First-principles data

| crystal | space group | theory | result |
|---|---|---|---|
| Nb2PtTe6 | C2/m | r2SCAN+rVV10 | platinum 5d occupation number per atom 9.0; Pt 5d-band center vs. E_F (occupied states) -3.25 eV; niobium 4d occupation number per atom 4.3; Nb 4d-band center vs. E_F (occupied states) -2.58 eV; tellurium 5s occupation number per atom 1.8; Te 5s-band center vs. E_F (occupied states) -11.44 eV |
| Ba2Cs3NpS6 | C2/m | r2SCAN+rVV10 | cesium 5p occupation number per atom 6.0; normalized first moment of the occupied Cs 5p projected density of states about the VBM -8.26 eV; barium 5p occupation number per atom 6.0; normalized first moment of the occupied Ba 5p projected density of states about the VBM -12.09 eV; neptunium 6d occupation number per atom 2.6; neptunium 5f occupation number per atom 3.9 |
| CrO6SnV | P4_2nm | r2SCAN+U | vanadium 3d occupation number per atom 2.8; normalized first moment of the occupied V 3d projected density of states about the VBM -4.42 eV; oxygen 2p occupation number per atom 4.9; normalized first moment of the occupied O 2p projected density of states about the VBM -3.39 eV |
| AgCl6CuK2 | C2/m | r2SCAN+U+rVV10 | potassium 3p occupation number per atom 6.0; K 3p-band center vs. E_F (occupied states) -12.35 eV; silver 4d occupation number per atom 9.5; Ag 4d-band center vs. E_F (occupied states) -3.58 eV; copper 3d occupation number per atom 9.4; Cu 3d-band center vs. E_F (occupied states) -3.64 eV |
| La3RhSi3 | C2/m | DFT-r2SCAN | silicon 3p occupation number per atom 2.8; Si 3p-band center vs. E_F (occupied states) -2.62 eV |
| YbB12 | Fm-3m | DFT-r2SCAN | ytterbium 5d occupation number per atom 1.8; Yb 5d-band center vs. E_F (occupied states) -5.49 eV; ytterbium 4f occupation number per atom 13.5; Yb 4f-band center vs. E_F (occupied states) -0.55 eV; boron 2p occupation number per atom 2.3; B 2p-band center vs. E_F (occupied states) -4.61 eV |
| AgCuPd3 | P-1 | DFT-r2SCAN | palladium 4d occupation number per atom 9.4; Pd 4d-band center vs. E_F (occupied states) -2.26 eV; copper 3d occupation number per atom 9.8; Cu 3d-band center vs. E_F (occupied states) -1.90 eV; silver 4d occupation number per atom 9.8; Ag 4d-band center vs. E_F (occupied states) -4.28 eV |
| Cs2Mo4O13 (dicesium tetramolybdate) | P-1 | DFT-r2SCAN | cesium 5p occupation number per atom 6.0; normalized first moment of the occupied Cs 5p projected density of states about the VBM -5.40 eV; molybdenum 4d occupation number per atom 3.4; normalized first moment of the occupied Mo 4d projected density of states about the VBM -3.57 eV; oxygen 2p occupation number per atom 4.7; normalized first moment of the occupied O 2p projected density of states about the VBM -1.95 eV |